BaI4O12Pd in P1 by r2SCAN (remark: signs depend on the cell's orientation) => electro-optical coefficient r33 8.87 pm/V, electro-optical coefficient r32 -3.56 pm/V, electro-optical coefficient r11 -2.97 pm/V, electro-optical coefficient r43 -2.78 pm/V, electro-optical coefficient r21 -2.53 pm/V, electro-optical coefficient r53 -2.44 pm/V
O8Si3Ti in P3, neutral oxygen vacancy (site 4 of 4), supercell of 36 atoms by WC => theoretical largest energy gap near the Fermi level 3.978 eV, theoretical HOMO-LUMO gap 3.978 eV
CaF7TlZr in Cmcm by r2SCAN => energy spacing of the two uppermost valence bands 0.00 eV
AlH6KNa2 in R3 by r2SCAN => formation energy relative to the convex hull 61 meV per atom, E_coh 2.30 eV/atom, volumetric mass density 1.46 g/cc